* cadmium telluride: the study of doping limits (r2SCAN+rVV10, against HSE06's band edges) n-type doping limit below the conduction-band bottom -0.28 eV, p-type doping limit above the valence-band top -0.25 eV
* In$_{7}$AlP$_{8}$ [F-43m]: the study of doping limits (r2SCAN, against HSE06's band edges) n-type doping limit below the conduction-band bottom -0.63 eV, p-type doping limit above the valence-band top -0.19 eV
* ZnGeAsP [I2$_{1}$2$_{1}$2$_{1}$]: the study of doping limits (r2SCAN, against HSE06's band edges) n-type doping limit below the conduction-band bottom 0.42 eV, p-type doping limit above the valence-band top -0.27 eV
* Ba5Ta4O15 [P-3m1]: the study of doping limits (r2SCAN, against HSE06's band edges) n-type doping limit below the conduction-band bottom 0.07 eV, p-type doping limit above the valence-band top 1.29 eV
* AgAlGeTe$_{4}$ [I-4]: the study of doping limits (r2SCAN, against HSE06's band edges) n-type doping limit below the conduction-band bottom 0.08 eV, p-type doping limit above the valence-band top 0.35 eV
* RuSi$_{4}$P$_{4}$ [P1]: the study of doping limits (r2SCAN, against HSE06's band edges) n-type doping limit below the conduction-band bottom -0.17 eV, p-type doping limit above the valence-band top 0.40 eV, lower doping limit -0.17 eV
* ZnSc2Se4 [Fd-3m]: the study of doping limits (r2SCAN, against HSE06's band edges) n-type doping limit below the conduction-band bottom -0.76 eV, p-type doping limit above the valence-band top -0.20 eV
* chalcopyrite copper gallium sulfide: the study of doping limits (r2SCAN, against HSE06's band edges) n-type doping limit below the conduction-band bottom 0.71 eV, p-type doping limit above the valence-band top -0.33 eV